Computed values

formula; space group; theory; vibrational entropy at 50 K [J/(mol K)]; vibrational entropy at 100 K [J/(mol K)]; vibrational entropy at 200 K [J/(mol K)]; vibrational entropy at 298 K [J/(mol K)]; vibrational entropy at 600 K [J/(mol K)]; vibrational entropy at 1000 K [J/(mol K)]
Rb2NaHoF6; I4/m; r²SCAN; 56; 141; 267; 354; 519; 645